DFT results

crystal & space group & system & functional & ΔE vs. competing-phase mixture (PBEsol) [meV atom⁻¹] \\
\hline
hafnium carbodiimide & P4₂/mnm, no. 136 & compare: mixture & PBEsol against the same mixture relaxed again & 75 \\